DFT results

Ca2Th2C5 (Pbam, #55) | DFT (r2SCAN) | net moment m per formula unit: 0.00 Bohr magnetons
Cs2PuO2F4 (C2/m, #12) | r²SCAN+U | total magnetic moment per formula unit: 2.00 μB